Computed values

V$_2$Sc$_2$O$_7$ [Fd-3m, cubic]
functional: r²SCAN+U
K$_0$: 223 GPa

DyAlO3 [Pnma], holes
functional: r²SCAN + spin-orbit coupling
S (600 K, doping 1e+18 cm⁻³): 789 μV K⁻¹
S (600 K, doping 1e+19 cm⁻³): 590 μV K⁻¹
S (600 K, doping 1e+20 cm⁻³): 394 μV K⁻¹
S (600 K, doping 1e+21 cm⁻³): 212 μV K⁻¹

Mn$_2$CuGeS$_4$ [I-42m, tetragonal]
functional: r²SCAN
volume-specific absorption cross-section σ$_{abs}$/V of a small sphere in H₂O (400–700 nm): 11 μm²/μm³
volume-specific absorption cross-section σ$_{abs}$/V of a small sphere in H₂O (700–1350 nm): 4.9 μm²/μm³

Sc2FeCo3 [R-3m], +0.8% biaxial strain in the (0001) plane
functional: r²SCAN
DOS within ~0.2 eV of E$_F$: 0.662 states/eV per atom
spin polarization near the Fermi level: -48.83 %
largest local spin magnetic moment μ$_{spin}$: 2.638 μB

AlYSr$_2$S$_5$ [Cmc2$_1$, orthorhombic]
functional: r²SCAN
stiffness coefficient c$_{44}$: 24.0 GPa
stiffness coefficient c$_{55}$: 38.6 GPa
stiffness coefficient c$_{66}$: 33.6 GPa

AlGaHgSiAs$_4$ [I-4, tetragonal]
functional: HSE
magnetic moment per atom: 0.00 μB per atom

MnPO$_4$F [P2$_1$/c, monoclinic]
functional: r²SCAN+U
magnetic moment per atom: 0.43 μB per atom

C6H9N2O5P [Cc]
functional: r²SCAN+rVV10
average partial charge on carbon by Bader partitioning: 0.43 e
average partial charge on hydrogen by Bader partitioning: 0.40 e
average partial charge on phosphorus by Bader partitioning: 3.88 e
average partial charge on oxygen by Bader partitioning: -1.46 e
average partial charge on nitrogen by Bader partitioning: -1.36 e

C$_9$H$_{18}$N$_4$O$_6$ [P1, triclinic]
functional: r²SCAN+rVV10 shifted to the HSE06 gap
photon energy at which the direct absorption coefficient reaches 1 μm⁻¹: 6.32 eV
theoretical blueshift of the absorption onset from the bandgap: 0.06 eV
photon energy at which the direct absorption coefficient reaches 10 μm⁻¹: 6.82 eV
absorption coefficient at 589 nm from direct transitions: 0.00 per μm
photovoltaic efficiency limit of a 0.5 μm film from direct optical transitions: 0.0 %

CuPdZrSi$_2$ [I-4m2, tetragonal], Ta as a dilute alloying solute
functional: r²SCAN
remark: it replaces Zr
dissolution energy at saturation: 1.10 eV
relaxation volume ΔV$_{rel}$: -4.8 Å³ per solute atom

In2S3 [Imm2]
functional: r²SCAN+rVV10
EFG V$_{zz}$ (In): -9.96 ×10²¹ V/m²
asymmetry parameter of the electric field gradient at In: 0.13
modulus of the indium nuclear quadrupole coupling e²Qq/h: 186 MHz
maximum indium nuclear quadrupole resonance (NQR) frequency: 30.9 MHz

Ag(111) on ZnTiO3(0001) (ilmenite structure)
functional: r²SCAN+rVV10
interface spacing: 2.15 Å